Simulation summary

r²SCAN run on hexagonal BeGeV (P63/mmc, hexagonal) finished: modulus of rigidity = 88.7 GPa, tensile modulus = 217 GPa
r²SCAN run on tetragonal ordered Hf1.5Ti0.5Ge (P42/mmc, tetragonal) finished: ΔH_f = -0.69 eV/atom
r²SCAN+U run on monoclinic CoFeH2O4 (Pm, monoclinic) finished: maximum on-site magnetic moment = 3.90 μ_B, μ_0M = 0.00 T, energy change from FM to the most stable non-FM ordering = -20 meV per magnetic atom
r²SCAN+rVV10 run on BaUWO7 (Cmcm) finished: calculated density = 8.07 g/cm3, formation energy ΔE_cp relative to the most competing phases = 52 meV/atom, crystal binding energy relative to isolated atoms = 6.64 eV/atom